TaTiW2 in Fm-3m was studied in PBEsol+DMFT, where its Sommerfeld coefficient equals 11.352 mJ/(mol K²). CaPdIn₂ in Cmcm was studied in DFT (r2SCAN), where its constant-volume heat capacity at 50 K equals 44.4 J/(mol K), its constant-volume heat capacity at 100 K equals 78.0 J/(mol K), its constant-volume heat capacity at 200 K equals 93.2 J/(mol K), its constant-volume heat capacity at 298 K equals 96.8 J/(mol K), its constant-volume heat capacity at 600 K equals 99.2 J/(mol K) and its constant-volume heat capacity at 1000 K equals 99.6 J/(mol K).